At the r2SCAN and r2SCAN+rVV10 level, Al3AsSe3 (Cm) (remark: signs depend on the cell's orientation) shows an electrons' part of the Pockels coefficient (r42) of 1.21 pm/V, an electrons' part of the Pockels coefficient (r11) of -1.96 pm/V, an electrons' part of the Pockels coefficient (r23) of 1.19 pm/V, an electrons' part of the Pockels coefficient (r31) of 0.95 pm/V, an electrons' part of the Pockels coefficient (r53) of 0.94 pm/V and an electrons' part of the Pockels coefficient (r51) of -0.82 pm/V. According to r2SCAN+SOC, conduction electrons in alpha-ThP2O7 (remark: The electrons are so heavy that they may hop rather than move in bands, which the calculation assumes) has a Seebeck coefficient at 300 K (doping 1e+18 per cm³) of -812 μV/K, a Seebeck coefficient at 300 K (doping 1e+19 per cm³) of -614 μV/K, a Seebeck coefficient at 300 K (doping 1e+20 per cm³) of -415 μV/K and a Seebeck coefficient at 300 K (doping 1e+21 per cm³) of -210 μV/K. At the r2SCAN+U level, V5O9 (P1) shows an electron density of states mass of 5.8 m_e, an effective density of conduction states at 300 K of 3.5e+20 per cm³, a distance to the next conduction band of its spin of 0.02 eV, a distance to the conduction bottom of the other spin of 0.88 eV, a hole mass of 3.0 m_e and a hole density of states mass of 2.4 m_e. At the r2SCAN with HSE06 band edges level, an interstitial H atom (H_{i}) in MoIn2O6 (P4_2/mnm) (remark: further charges may be stable; Its formation energy is below zero at every Fermi level, so either the crystal takes up this defect in bulk, or a competing phase that would limit it isn't listed) shows a transition level above valence band (+1/0) of 2.14 eV and a transition level below conduction band (+1/0) of 0.18 eV. According to r2SCAN with HSE06 band edges, N on O's site in SrNb2O4 (Pbcm) (site 8e at 0.01 0.14 0.5) has a transition level above valence band (0/-1) of 0.07 eV and a transition level below conduction band (0/-1) of 1.82 eV. According to r2SCAN, Ni6Y2SiB (R-3m) has an electrons per atom (filled shells, Y 4d) of 2.1, a band centre from the Fermi level (filled shells, Y 4d) of -2.73 eV, an electrons per atom (filled shells, Ni 3d) of 8.9, a band centre from the Fermi level (filled shells, Ni 3d) of -2.21 eV, an electrons per atom (filled shells, Si 3p) of 3.2 and a band centre from the Fermi level (filled shells, Si 3p) of -3.95 eV. According to r2SCAN+rVV10, C10H12ClN3O3S (Cc) has an energy above hull of 281 meV/atom, a cohesive energy of 4.65 eV/atom and a density of 1.57 g/cm³. According to r2SCAN, Zn5Mg4Sc (P4/mmm) has a unscreened plasma energy of free electrons of 6.05 eV, a least unscreened plasma energy over polarisations of 5.52 eV, a lowest plasmon of 12.47 eV, a plasmonic quality −ε1/ε2 at 633 nm of 1.0, a sunlight absorbed by an opaque piece of 22 % and a daylight through a 10 nm film of 21 %. According to r2SCAN, SrMg3In (P4/nmm) has a calculated band gap of 0.00 eV. At the r2SCAN level, the (001) facet of tetragonal perovskite RuSrO3 (I4/mcm) (terminated by SrO over RuO2) shows a work function of 2.11 eV. In the lab, RuSrO3 (Pnma) shows a work function of 4.95 eV. According to HSE06, ordered Sc3Si0.5Ge0.5C (Fm-3m) (-0.8% biaxial strain in the (001) plane) has a lowest optical phonon at the zone centre (negative if imaginary) of 85.68 cm⁻¹. At the r2SCAN+rVV10 level, TaGeSb (P4/nmm) shows a volume of 19.0 Å³/atom. According to WC, the (11-20) facet of CaBSi (P-6m2) (8.8 Å film) (remark: doubtful: it includes the strain energy of another functional's geometry) has a surface energy of 1.57 J/m2. According to rev-vdW-DF2, ZrIn2Cl6 (P-31m) (at 6 GPa) has a volume of 24.8 Å³/atom. At the r2SCAN+rVV10 level, amorphous Ta74Ge17Ti9 oxide (remark: a learned potential made the glass) shows a harmonic heat capacity (500 K) of 0.389 J/(g K) and a harmonic heat capacity (600 K) of 0.404 J/(g K). According to r2SCAN+rVV10 with HSE06 band edges, the SnO (001) [P4/nmm]/SrTiO3 (100) [Pm-3m] heterojunction has a valence offset (film less substrate) of 1.80 eV and a conduction offset (film less substrate) of -1.29 eV. At the r2SCAN level, AlGaBa3Ge2 (Imm2) shows a reflectance (450 nm) of 45 %, a reflectance (550 nm) of 42 %, a reflectance (633 nm) of 43 % and a reflectance (650 nm) of 43 %. According to HSE06, a Ga atom occupying a Si site (Ga_{Si}) in a-Si–N–O (36.4 at.% Si, 18.2 at.% N and 45.5 at.% O) (mean over sites) (remark: this method missed its lab check in oxides; a learned potential made the glass; HSE06 spreads holes too much in silica; only 1 of 6 sites gave a value) has a vertical level above valence band (charge 0 to -1) of 2.16 eV and a vertical level below conduction band (charge 0 to -1) of 3.79 eV. At the MACE-MPA-0+D3(BJ) (machine-learned potential) level, Sc2GeS4 (R-3m) shows a volume of 21.6 Å³/atom. According to r2SCAN+rVV10, amorphous silicon oxynitride (N/(N+O) = 0.48) (remark: a learned potential made the glass; this method failed its lab check; its conductivities tend to be low) has a Allen-Feldman thermal conductivity (600 K) of 1.46 W/(m K). According to r2SCAN, Ga2AuTi (Cmcm) has a field gradient Vzz (Ti) of -4.22 ×10²¹ V/m², a field gradient's asymmetry (Ti) of 0.27, a quadrupole coupling size (Ti) of 25.2 MHz, a highest NQR line (Ti) of 5.37 MHz, a field gradient Vzz (Ga) of -4.81 ×10²¹ V/m² and a field gradient's asymmetry (Ga) of 0.52. According to HSE06, a defect pair of an interstitial Be atom and a Mn atom occupying a Ga lattice site (Be_{i}–Mn_{Ga}) in GaN has a transition level above valence band (+3/+2) of 0.02 eV, a transition level below conduction band (+3/+2) of 3.17 eV, a transition level above valence band (+2/+1) of 0.71 eV and a transition level below conduction band (+2/+1) of 2.49 eV. At the RS-DDH level, TeSO4 (C2/c) shows a calculated band gap of 5.37 eV. According to TASK, BiCaSbO4 (Cm) (1 + 1 superlattice) has an onset of strong absorption (10 per μm) of 4.579 eV, a reflectance at 589 nm of 12.49 %, a refractive index at 589 nm of 2.093, an extinction coefficient at 589 nm of 0.000, a refractive index at 193 nm of 2.306 and an extinction coefficient at 193 nm of 1.025.